formula & symmetry & theory & remark & result \\
\hline
ZrBe12 & I4/mmm & DFT-r2SCAN & - & magnetic moment 0.00 μB per formula unit \\
LuY2O4Br & P4/mmm & DFT-HSE06 & - & magnetic moment per formula unit 0.00 μB \\
Sr$_2$Bi$_2$Te$_5$ & #164 & r2SCAN+rVV10 & - & magnetic moment 0.00 μB/formula unit \\
TiSnS$_2$ & #166 & DFT-r2SCAN & - & magnetic moment per formula unit 0.00 μB \\
Ba$_3$SnN & #14 & DFT-HSE06 & - & net moment m per formula unit 0.00 μ_B \\
ZrOCl$_2$ & #194 & r2SCAN+rVV10 & - & net moment m per formula unit 0.00 μ_B \\
YMn3Al4O12 & Im-3 & r2SCAN+rVV10 & not the ground state & net magnetic moment 12.0 μB/formula unit \\
LaBi$_2$O$_6$ & #162 & DFT-r2SCAN & - & total magnetic moment per formula unit 0.00 μB \\